First-principles data

β-BiKS<sub>2</sub> by PBEsol → cell volume (hexagonal axes, Z = 3) 319.0 Å³
CsO<sub>2</sub>Rb (Imm2) by HSE06 → volume of the unit cell (8 atoms) 198.0 Å³, volume per atom 24.75 Å³
Ba<sub>2</sub>Mg<sub>3</sub>Si (R-3m) by HSE06 → cell volume V (hexagonal axes, 18 atoms) 532.5 Å³
In2AlAs3 (P-3m1) by LDA → volume of the unit cell (Z = 1) 123.5 Å³
Sc<sub>3</sub>SeTe<sub>2</sub> (P-3m1) by PBEsol → volume of the unit cell (Z = 1) 136.8 Å³
AgIn<sub>3</sub>K<sub>2</sub>Se<sub>6</sub> (C2/c) by LAK → unit cell volume 3035 Å³, number of atoms in the cell 96
InN<sub>7</sub>Sc<sub>6</sub> (R-3m) by PBEsol → unit cell volume (hexagonal axes, Z = 3) 478.4 Å³
CrDy<sub>3</sub>NiSe<sub>7</sub> (P6<sub>3</sub>) by PBE → conventional cell volume (24 atoms) 560.6 Å³
S<sub>3</sub>Sc<sub>2</sub> (Fddd) by PET-MAD-S 1.6 (machine-learned potential) → cell volume 1711 Å³, number of formula units Z 16
Se (P3<sub>1</sub>21) by optB88-vdW → conventional cell volume (3 atoms) 80.58 Å³, volume per atom 26.86 Å³
Mo<sub>2</sub>W (Fmmm) by MACE-MPA-0 (machine-learned potential) → volume of the conventional unit cell 189.6 Å³, number of atoms in the cell 12, volume per atom 15.80 Å³
Ca<sub>2</sub>Ge<sub>3</sub>PtZn<sub>4</sub> (P-4m2) by r2SCAN → volume of the conventional unit cell (Z = 1) 185.3 Å³
BiCsMo<sub>2</sub>O<sub>8</sub> (P-3m1) by PET-OMat-S (machine-learned potential) → unit cell volume 278.4 Å³, number of formula units Z 1, volume per atom 23.20 Å³
B2 InY (Pm-3m) by PBEsol → unit-cell volume 50.82 Å³, number of atoms in the cell 2
O<sub>6</sub>PbSrZr<sub>2</sub> (Amm2) by PBEsol → unit cell volume (20 atoms) 286.7 Å³
C<sub>2</sub>Li<sub>2</sub>O<sub>6</sub>Zn (P-1) by r2SCAN → volume of the conventional unit cell 103.1 Å³, number of atoms in the cell 11